Simulation summary

We ran MACE-MPA-0 (machine-learned potential) on Ti8Mo2NiPt (space group I4/mmm) (remark: doubtful: the cell and its end members may not have kept one structure) and found that its enthalpy of mixing ΔH_mix from the P4/mmm end members Ti4MoNi and Ti4MoPt is -2.687 meV/atom.
When Tl2Cr2GeS6 (space group C2/m) is calculated with r²SCAN, the occupation n_6s per Tl atom is 1.8, the centre of gravity of the occupied Tl 6s states with respect to the top of the valence band is -4.88 eV, the occupation n_6p per Tl atom is 0.9, the occupation n_3d per Cr atom is 4.7, the centre of gravity of the occupied Cr 3d states with respect to the top of the valence band is -2.18 eV and the occupation n_4s per Ge atom is 1.3.
When Al(111) on Nb2O5(111) (B-type pentoxide structure) is calculated with r2SCAN+rVV10 with HSE06 band edges, the electron barrier height is 0.34 eV.
We ran r2SCAN+rVV10 on LaPd2GeSb (space group P4/nmm) and found that its cell volume per atom is 21 Å^3/atom.
We ran r2SCAN+rVV10 on C22H26CdN8O6 (space group P-1) and found that its K_0 is 18 GPa.
We ran HSE06+SOC on p-type transport in CaCd2Sb2 (space group P-3m1) and found that its Seebeck coefficient (1e+18 cm⁻³ doping, 300 K) is 311 uV/K, its Seebeck coefficient (1e+19 cm⁻³ doping, 300 K) is 170 uV/K and its Seebeck coefficient (1e+20 cm⁻³ doping, 300 K) is 81 uV/K.
We ran HSE on AgCrP2S6 (space group P2/c) (-1.2% uniaxial strain along [001]) (remark: not the ground state) and found that its largest local magnetic moment (spin contribution) is 2.881 Bohr magnetons.
We ran r2SCAN+rVV10 on TlCaPO4 (space group P21/m) and found that its cell volume per atom is 16 Å^3/atom.
When Ta2Sb5S12 (space group C2/m) is calculated with r2SCAN+rVV10, the elastic stiffness constant C44 is 3.5 GPa, the elastic stiffness constant C55 is 8.5 GPa, the elastic stiffness constant C66 is 17.1 GPa, the elastic stiffness constant C15 is 17.0 GPa and the elastic stiffness constant C35 is 0.7 GPa.
When ordered CdTe0.875Se0.125 (space group F-43m) is calculated with HSE06+SOC, the intrinsic thermopower at 600 K is -616 uV/K and the intrinsic thermopower at 900 K is -403 uV/K.
When Rb3NiNp2O9 (space group P-3m1) is calculated with HSE, the max abs(m) in Ni atomic spheres is 1.74 Bohr magnetons and the max abs(m) in Np atomic spheres is 1.07 Bohr magnetons.
We ran r²SCAN on Li3Zn (space group Fm-3m) and found that its cell volume per atom is 16 Å^3/atom.